At the Boltzmann equation in r2SCAN+rVV10 level, Cs₂MgGeTe₄ (No. 5) shows a fraction of the phonon thermal conductivity carried by interband tunneling at 300 K (r2SCAN BTE) of 17.07 %, a ratio of largest to smallest principal lattice thermal conductivity at 300 K from the phonon Boltzmann equation at the r²SCAN level of 1.76, a smallest eigenvalue of the κL tensor at 300 K (r2SCAN-BTE) of 0.33 W/m-K, a r2SCAN BTE mode-averaged phonon linewidth normalized by frequency at 300 K of 3.84 % and a direction-averaged lattice thermal conductivity κL at 300 K from dispersion-corrected r2SCAN of 0.43 W/m-K.
At the Boltzmann equation in r2SCAN level, Sr₃Ta₂O₈ (No. 15) shows a fraction of the phonon thermal conductivity carried by interband tunneling at 300 K (r2SCAN BTE) of 10.12 %, a ratio of largest to smallest principal lattice thermal conductivity at 300 K from the phonon Boltzmann equation at the r²SCAN level of 1.25, a r2SCAN phonon thermal conductivity κph in the direction of poorest heat conduction at 300 K of 3.60 W/m-K, a r2SCAN BTE mode-averaged phonon linewidth normalized by frequency at 300 K of 2.52 % and a lattice thermal conductivity (κxx + κyy + κzz)/3 at 300 K (r2SCAN, BTE) of 3.99 W/m-K.
According to Boltzmann equation in r2SCAN, Ba₃CdTa₂O₉ (No. 164) has a fraction of the phonon thermal conductivity carried by interband tunneling at 300 K (r2SCAN BTE) of 25.00 %, a ratio of largest to smallest principal lattice thermal conductivity at 300 K from the phonon Boltzmann equation at the r²SCAN level of 1.49, a smallest eigenvalue of the κL tensor at 300 K (r2SCAN-BTE) of 1.77 W/m-K, a r2SCAN BTE mode-averaged phonon linewidth normalized by frequency at 300 K of 4.50 % and a directionally averaged lattice contribution to the thermal conductivity at 300 K (DFT, r2SCAN) of 2.36 W/m-K.
According to Boltzmann equation in r2SCAN, Zn₂SiS₄ (No. 121) has a fraction of the phonon thermal conductivity carried by interband tunneling at 300 K (r2SCAN BTE) of 0.74 %, a ratio of largest to smallest principal lattice thermal conductivity at 300 K from the phonon Boltzmann equation at the r²SCAN level of 1.39, a smallest eigenvalue of the κL tensor at 300 K (r2SCAN-BTE) of 11.76 W/m-K, a r2SCAN BTE mode-averaged phonon linewidth normalized by frequency at 300 K of 1.56 % and a directionally averaged lattice contribution to the thermal conductivity at 300 K (DFT, r2SCAN) of 13.3 W/m-K.